DFT results

Task: estimate the r2SCAN meta-GGA result for K4GeO4 (space group P21/c).
Answer: Vzz(Ge) 1.65 ×10²¹ V/m², EFG asymmetry parameter η at the Ge site 0.45, Ge quadrupolar coupling constant CQ (absolute value) 7.84 MHz and Ge NQR frequency ν_NQR (highest line) 1.28 MHz

Q: What does r2SCAN meta-GGA give for C3P3W2Zr4 (space group C2/c)?
A: The Vzz(W) is 5.14 ×10²¹ V/m² and the EFG asymmetry parameter η at the W site is 0.43.

Q: What does r2SCAN+rVV10 give for TlMgAsO4·6H2O (space group Pmn21)?
A: The Vzz(Tl) is -7.53 ×10²¹ V/m², the EFG asymmetry parameter η at the Tl site is 0.45, the Vzz(Mg) is 0.49 ×10²¹ V/m², the EFG asymmetry parameter η at the Mg site is 0.49, the Mg quadrupolar coupling constant CQ (absolute value) is 2.38 MHz and the Mg NQR frequency ν_NQR (highest line) is 0.684 MHz.

Task: estimate the r2SCAN meta-GGA result for Hf3CrB7 (space group Cmcm).
Answer: Vzz(Cr) 1.35 ×10²¹ V/m², EFG asymmetry parameter η at the Cr site 0.68, Cr quadrupolar coupling constant CQ (absolute value) 4.91 MHz and Cr NQR frequency ν_NQR (highest line) 2.63 MHz

Task: estimate the r2SCAN+rVV10 result for C16H11Cl2CuN3O2 (space group P-1).
Answer: Vzz(Cu) -10.6 ×10²¹ V/m², EFG asymmetry parameter η at the Cu site 0.49, Cu quadrupolar coupling constant CQ (absolute value) 56.5 MHz and Cu NQR frequency ν_NQR (highest line) 29.4 MHz

Q: What does r2SCAN meta-GGA give for N7Si4SrY (space group P63mc)?
A: The Vzz(Sr) is 0.065 ×10²¹ V/m², the EFG asymmetry parameter η at the Sr site is 0.00, the Sr quadrupolar coupling constant CQ (absolute value) is 0.478 MHz, the Sr NQR frequency ν_NQR (highest line) is 0.080 MHz, the Vzz(Y) is -1.45 ×10²¹ V/m² and the EFG asymmetry parameter η at the Y site is 0.00.

Q: What does r2SCAN meta-GGA give for the vanadium zinc nitride V3ZnN (space group Cmcm)?
A: The Vzz(Zn) is 6.46 ×10²¹ V/m², the EFG asymmetry parameter η at the Zn site is 0.69, the Zn quadrupolar coupling constant CQ (absolute value) is 19.0 MHz, the Zn NQR frequency ν_NQR (highest line) is 5.30 MHz, the Vzz(N) is 0.60 ×10²¹ V/m² and the EFG asymmetry parameter η at the N site is 0.33.

Q: What does r2SCAN meta-GGA give for the cobalt indium tantalum sulfide CoInTaS3 (space group P21/m)?
A: The Vzz(Co) is 3.39 ×10²¹ V/m², the EFG asymmetry parameter η at the Co site is 0.61, the Co quadrupolar coupling constant CQ (absolute value) is 34.4 MHz, the Co NQR frequency ν_NQR (highest line) is 7.09 MHz, the Vzz(In) is -3.43 ×10²¹ V/m² and the EFG asymmetry parameter η at the In site is 0.95.